{"compound": "LiMo2O4", "space_group": "Imma, #74", "method": "r2SCAN+U", "free energy of adsorbed OH [eV]": -1.36, "overpotential of oxygen evolution [V]": 1.90, "free energy of the step from OH to O [eV]": 0.29, "distance from 1.6 eV of the free energy of the step from OH to O [eV]": 1.31}